First-principles data

RhPt (R-3m) was studied in DFT-PBEsol, where its unit cell volume (hexagonal axes, 6 atoms) equals 85.58 Å³ and its volume per atom equals 14.26 Å³.

Within DFT-HSE06, IrCu (Fddd) is found to have a volume of the conventional unit cell (16 atoms) of 208.0 Å³ and a volume per atom of 13.00 Å³.

Hf<sub>4</sub>C<sub>3</sub>O (R-3m) was studied in DFT-r2SCAN, where its unit cell volume (hexagonal axes) equals 297.4 Å³, its number of formula units Z equals 3 and its volume per atom equals 12.39 Å³.

Within DFT-r2SCAN, Pt<sub>2</sub>Sn (I4/mmm) is found to have a conventional cell volume of 115.6 Å³ and a number of atoms in the cell of 6.

CsK2Tl3I6 (Cm) was studied in DFT-r2SCAN, where its unit cell volume (Z = 2) equals 1122 Å³ and its volume per atom equals 46.76 Å³.

NiTeO4 (Imma) was studied in DFT-HSE06 (remark: not the ground state), where its unit-cell volume equals 315.5 Å³ and its number of formula units Z equals 4.

Within r2SCAN+U, FeCl3 (C2/m) is found to have a unit cell volume (Z = 4) of 501.9 Å³.

Within DFT-r2SCAN, TmCrB4 (Pbam) is found to have a cell volume (Z = 4) of 229.2 Å³ and a volume per atom of 9.550 Å³.